Calculated properties

rhombohedral LaGaO3 in R-3c, La 3d core level, reference: fcc lanthanum, in space group 225 / r²SCAN / initial-state contribution to the core-level shift -3.08 eV
LaPSe<sub>4</sub> in P2<sub>1</sub>/m, La 3d core level, reference: fcc lanthanum, in space group 225 / r²SCAN / initial-state contribution to the core-level shift -0.79 eV
La2NiO4 in I4/mmm, Ni 2p core level, reference: NiAl, in space group 221 / r²SCAN / initial-state contribution to the core-level shift -0.42 eV